[r2SCAN+rVV10 with HSE06 band edges] MgIn2SnAs4 (I-42m), Zr on In's site: (+/0) charge transition level above the VBM = 0.91 eV, (+/0) charge transition level below the CBM = 0.01 eV